Computed values

LiAlTe2 (I-42d), CB electrons | HSE06+SOC | highest power factor over relaxation time (with a coefficient of at least 100 microvolt per K, 300 K) 8.7 ×10¹⁰ W/(m K² s) | highest power factor over relaxation time (with a coefficient of at least 100 microvolt per K, 600 K) 37 ×10¹⁰ W/(m K² s)
Te2Se (P63mc), p-type conduction | HSE06+SOC | highest power factor over relaxation time (300 K) 38 ×10¹⁰ W/(m K² s) | highest power factor over relaxation time (600 K) 71 ×10¹⁰ W/(m K² s) | highest power factor over relaxation time (900 K) 93 ×10¹⁰ W/(m K² s)
Be2Ge2As3P (C2), electrons | HSE06+SOC | highest power factor over relaxation time (with a coefficient of at least 100 microvolt per K, 300 K) 5.2 ×10¹⁰ W/(m K² s) | highest power factor over relaxation time (with a coefficient of at least 100 microvolt per K, 600 K) 23 ×10¹⁰ W/(m K² s)
PtSiS (Pca21), p-type conduction | r²SCAN+SOC | highest power factor over relaxation time (300 K) 23 ×10¹⁰ W/(m K² s) | highest power factor over relaxation time (600 K) 56 ×10¹⁰ W/(m K² s) | highest power factor over relaxation time (900 K) 84 ×10¹⁰ W/(m K² s)
CuInTeS (Cc), p-type conduction | r²SCAN+SOC (remark: The undoped crystal's own electrons and holes change the coefficient by 10 μV/K or more up to 10¹⁸ per cm³ at 600 K and up to 10¹⁹ at 900 K, and the second set's often at heavier doping and lower temperature too. Those values, of which some even have their sign reversed, hang on the gap, and on giving electrons and holes the same relaxation time. r2SCAN usually makes a gap too narrow. HSE06 gives these bands a gap of 1.00 eV) | highest power factor over relaxation time (with a coefficient of at least 100 microvolt per K, 300 K) 9.4 ×10¹⁰ W/(m K² s)
r-BN (R3m), holes | r²SCAN+SOC | highest power factor over relaxation time (300 K) 41 ×10¹⁰ W/(m K² s) | highest power factor over relaxation time (600 K) 82 ×10¹⁰ W/(m K² s) | highest power factor over relaxation time (900 K) 120 ×10¹⁰ W/(m K² s)
half-Heusler ZrPdSn, p-type conduction | r²SCAN+SOC (remark: The undoped crystal's own electrons and holes change the coefficient by 10 μV/K or more up to 10¹⁹ per cm³ at 600 K and up to 10²⁰ at 900 K, and the second set's often at heavier doping and lower temperature too. Those values, of which some even have their sign reversed, hang on the gap, and on giving electrons and holes the same relaxation time. HSE06 gives these bands a gap of 0.63 eV) | highest power factor over relaxation time (with a coefficient of at least 100 microvolt per K, 300 K) 12 ×10¹⁰ W/(m K² s)
AgCu2TaS4 (P-42m), electrons | HSE06+SOC | highest power factor over relaxation time (with a coefficient of at least 100 microvolt per K, 300 K) 11 ×10¹⁰ W/(m K² s)